Calculated properties

| Compound | Space group | Theory | Unit-cell volume [Å³] | Number of atoms in the cell |
|---|---|---|---|---|
| SrGaSiH | P3m1 | PET-OMat-S (machine-learned potential) | 75.83 | 4 |